Simulation summary

ReLi2O3 (R-3c) by r2SCAN => Psp 0.0 μC cm⁻²
Bi2MgZrO6 (R3) by r2SCAN => Psp 107 μC cm⁻², ferroelectric switching barrier (upper bound) 152 meV atom⁻¹, upper bound on the polar well depth 38.8 meV atom⁻¹, upper limit on the intrinsic ferroelectric switching field Esw 51.2 MV/cm, energy of the nonpolar reference structure relative to the polar phase 38.8 meV atom⁻¹
MoSmBa2O6 (C2/m) by r2SCAN+U, at 0 K, by one route => Psp 0 μC cm⁻²
ordered W0.5Mo0.5O3 (R3m) by r2SCAN => Psp 83.1 μC cm⁻², ferroelectric switching barrier (upper bound) 60.1 meV atom⁻¹, upper bound on the polar well depth 60.1 meV atom⁻¹, upper limit on the intrinsic ferroelectric switching field Esw 13.1 MV/cm, energy of the nonpolar reference structure relative to the polar phase 60.1 meV atom⁻¹
BaBAsO5 (P3121) by r2SCAN => Psp 0.0 μC cm⁻²